Computed values

Task: estimate the r2SCAN + spin-orbit coupling result for electron carriers in SrSi7P10 in P1 (remark: The undoped crystal's own electrons and holes change the coefficient by 10 μV/K or more up to 10¹⁸ per cm³ at 900 K, and the second set's often at heavier doping and lower temperature too. Those values hang on the gap, and on giving electrons and holes the same relaxation time. r2SCAN usually makes a gap too narrow. HSE06 gives these bands a gap of 1.36 eV).
Answer: thermopower at 300 K for a doping level of 1e+18 cm⁻³ -424 μV K⁻¹, thermopower at 300 K for a doping level of 1e+19 cm⁻³ -236 μV K⁻¹, thermopower at 300 K for a doping level of 1e+20 cm⁻³ -110 μV K⁻¹ and thermopower at 300 K for a doping level of 1e+21 cm⁻³ -38 μV K⁻¹

Q: What does DFT-r2SCAN give for KNpO4 in P21/c?
A: The average Bader volume per K atom is 20.9 Å3, the average Bader volume per Np atom is 13.8 Å3 and the average Bader volume per O atom is 16.9 Å3.

Q: What does DFT-r2SCAN give for TlRuF5 in C2/c?
A: The Ru-projected spin moment magnitude from a calculation with spin-orbit coupling is 1.14 Bohr magnetons.

Q: What does DFT-r2SCAN give for Sc4Mg3Cu in P4/mmm?
A: The average energy of a set of vacancies is 1.58 eV.